compound & symmetry & system & functional & mean isomer shift against Ru metal [mm/s] \\
\hline
Y2Ru5SiB2 & P4/mbm & 99Ru Mössbauer spectrum & DFT-r2SCAN & -0.29 \\